Simulation summary

Pb2CdSnTe4 in No. 99, -0.8% (110) biaxial strain by hybrid DFT (HSE06) → density of states within about 0.2 eV of the Fermi level 0.045 states/eV per atom, energy relative to the unstrained cell 1.561 meV/atom, mean in-plane stress, positive in tension -0.971 GPa
CaInGa2 in No. 63 by r2SCAN+rVV10 → density of states within about 0.2 eV of the Fermi level 0.364 states/eV per atom
BaCuAlSi2 in No. 119, uniaxially strained by +1.6% along [001], zero transverse strain by DFT (r2SCAN) → density of states within about 0.2 eV of the Fermi level 0.216 states/eV per atom, energy relative to the unstrained cell 2.023 meV/atom, uniaxial stress, positive in tension 1.906 GPa
Mo2BC in No. 63, (100) facet, 7.7 Å slab by r2SCAN+SOC → density of states within about 0.2 eV of the Fermi level 0.504 states/eV per atom
VMoC in No. 156, (11-20) facet, 5.9 Å slab by BEEF-vdW → density of states within about 0.2 eV of the Fermi level 0.984 states/eV per atom
TiMo2TaSi4 in No. 25 by DFT (r2SCAN) (remark: doubtful) → density of states within about 0.2 eV of the Fermi level 0.403 states/eV per atom
NbZn in P4/mmm by DFT (PBEsol) → density of states within about 0.2 eV of the Fermi level 0.475 states/eV per atom, mean Fermi velocity 6.056 10⁵ m/s, shear modulus (Hill average) 69.89 GPa, Young's modulus (Hill average) 183.1 GPa, elastic constant C11 252.0 GPa, elastic constant C12 112.5 GPa
VSe in P63/mmc, +2.4% biaxial strain in the (10-10) plane by v2-sregTM (remark: not the ground state) → density of states within about 0.2 eV of the Fermi level 0.246 states/eV per atom, mean Fermi velocity 2.359 10⁵ m/s, spin polarisation near the Fermi level 22.31 %, largest spin moment on one atom 2.577 μB